DFT results

Mo2 Si3 Ti3 [Amm2]
functional: r²SCAN+DMFT at 600 K with a fixed double counting
percentage of magnetic-ion-derived states at the poorer edge of the DMFT gap E_g, reported as 0 if E_g is zero or set by a wide band: 0.00 %
electronic heat capacity coefficient by DMFT: 18.4 mJ/(mol K²)